* C11H8O3 (#2): r2SCAN+rVV10 cell volume (44 atoms) 398.6 Å³
* InGaAl2B2Sb6 (C2): r2SCAN cell volume (24 atoms) 629.1 Å³, volume per atom 26.21 Å³
* K2SiP2 (Ibam): PBEsol+D3(BJ) cell volume 501.5 Å³, number of formula units Z 4
* Cd2HfSnO6 (#146): HSE06 cell volume (hexagonal axes, Z = 3) 376.5 Å³
* NaHgSb (#186): r2SCAN cell volume (Z = 2) 157.0 Å³
* CoAsO4 (#10): rev-vdW-DF2 cell volume (6 atoms) 63.39 Å³
* LiLu2NbO6 (Pnnm): HSE06 cell volume (Z = 2) 256.6 Å³
* Ru2CuAl3 (#123): TM cell volume (Z = 1) 78.58 Å³
* Ag3Sc3HfTe8 (#166): r2SCAN+rVV10 cell volume (hexagonal axes) 1253 Å³, number of atoms in the cell 45
* Y3Mg4Ag4 (#71): r2SCAN cell volume 507.3 Å³, number of atoms in the cell 22, volume per atom 23.06 Å³
* indium(III) antimonide: PET-MAD-S 1.6 (machine-learned potential) cell volume 279.6 Å³, number of formula units Z 4
* indium monosulfide (#225): PBE+D3(BJ) cell volume 177.2 Å³, number of formula units Z 4
* ordered Ba0.5Sr0.5AgSb0.5As0.5 (#12): PET-MAD-S 1.6+D3(BJ) (machine-learned potential) cell volume (24 atoms) 659.1 Å³
* Zr6NbAl5 (#10): r2SCAN cell volume 233.6 Å³, number of atoms in the cell 12, volume per atom 19.47 Å³
* BaSr2ZnSb2O (#107): PBEsol cell volume 429.4 Å³, number of formula units Z 2
* Hf4Al3C6 (#194): PBEsol cell volume (Z = 2) 306.8 Å³, volume per atom 11.80 Å³